{"formula": "AgB₂O₄", "sg": "#122", "xc": "DFT (r2SCAN)", "vibrational free energy (50 K) [meV/atom]": 110, "vibrational free energy (100 K) [meV/atom]": 109, "vibrational free energy (200 K) [meV/atom]": 104, "vibrational free energy (298 K) [meV/atom]": 94, "vibrational free energy (600 K) [meV/atom]": 37, "vibrational free energy (1000 K) [meV/atom]": -88}
{"formula": "Na₃TmSi₂O₇", "sg": "#173", "xc": "r2SCAN shifted to the HSE06 gap", "refractive index at long wavelengths": 1.58, "electronic permittivity": 2.50, "refractive index at 589 nm": 1.60, "birefringence at long wavelengths": 0.003, "birefringence at 589 nm": 0.004, "Abbe number": 61}
{"formula": "Ag₄Zn₄Al", "sg": "#139", "xc": "DFT (r2SCAN)", "states at the Fermi level [per eV per atom]": 0.20}
{"formula": "BaSb₂", "sg": "#11", "xc": "r2SCAN with spin–orbit coupling", "remark": "The undoped crystal's own electrons and holes change the coefficient by 10 μV/K or more up to 10²⁰ per cm³ at 300 K, up to 10²⁰ at 600 K and up to 10²⁰ at 900 K, and the second set's often at heavier doping and lower temperature too. Those values, of which some even have their sign reversed, hang on the overlap, and on giving electrons and holes the same relaxation time. r2SCAN can close a real gap", "undoped Seebeck coefficient (best conducting, 300 K) [μV/K]": -66, "undoped Seebeck coefficient (best conducting, 600 K) [μV/K]": -74, "undoped Seebeck coefficient (best conducting, 900 K) [μV/K]": -69, "undoped Seebeck coefficient (second, 300 K) [μV/K]": 47, "undoped Seebeck coefficient (second, 600 K) [μV/K]": 62, "undoped Seebeck coefficient (second, 900 K) [μV/K]": 47}
{"formula": "Cs₃ZnH₅", "sg": "#140", "case": "point defect Cu_Zn", "xc": "r2SCAN with HSE06 band edges", "unpaired electrons (charge +1)": 0.00, "unpaired electrons (charge 0)": 1, "unpaired electrons (charge -1)": 0.00}
{"formula": "CaHf3N4", "sg": "P63/mmc", "xc": "DFT (r2SCAN)", "energy of formation [eV/atom]": -1.9}
{"formula": "Ca₂HfTiO₆", "sg": "#87", "case": "+2.4% [100] uniaxial strain", "xc": "DFT-PBEsol", "volume [Å³/atom]": 12}
{"formula": "anticotunnite cesium sulfide", "xc": "r2SCAN+rVV10", "mean electron mass [m_e]": 0.36}